compound, symmetry, functional, ΔE (vs. R-3c phase) [meV atom⁻¹]
Ni3C, P6322, SevenNet-l3i5 (machine-learned potential), 11.58